Calculations on orthorhombic copper metagermanate (+3% shear, axes [001] and [100]) with r2SCAN+D3(BJ) yield a max. atomic spin moment ms of 0.691 μB, an E(ε) − E(0) of 0.879 meV/atom and a shear stress σs of 0.869 GPa.